Simulation summary

Cu₃Sn (space group Cmcm), at 300 K | DFT (r2SCAN) | median free path (heat carriers) 6.4 nm | median speed (heat carriers) 1.8 km/s | median lifetime (heat carriers) 2.6 ps